DFT results

r2SCAN+D3(BJ) gives LaH2I in R-3m a unit cell volume (hexagonal axes) of 496.2 Å³, a number of formula units Z of 6 and a volume per atom of 20.68 Å³.

r²SCAN gives Ni$_{2}$CuSi$_{2}$ in C2/c, No. 15 a unit-cell volume of 476.4 Å³, a number of formula units Z of 8 and a volume per atom of 11.91 Å³.

MACE-MPA-0 (machine-learned potential) gives BAl$_{4}$PSb$_{4}$ in Cm, No. 8 a cell volume (Z = 2) of 510.3 Å³.

AM05 gives HgTe in F-43m a unit cell volume of 280.3 Å³ and a number of formula units Z of 4.

GGA-PBEsol gives BaIr$_{2}$Cu in R3m, No. 160 a conventional cell volume (hexagonal axes) of 266.1 Å³ and a number of formula units Z of 3.

r²SCAN gives GdGaO$_{2}$ in R$\bar{3}$m, No. 166 a cell volume V (hexagonal axes, Z = 6) of 417.8 Å³.

GGA-PBEsol gives La$_{2}$Co in R$\bar{3}$m, No. 166 a volume of the conventional unit cell (hexagonal axes, Z = 3) of 248.0 Å³.

r²SCAN predicts that B2 ScPt has a unit cell volume of 35.42 Å³ and a number of atoms in the cell of 2.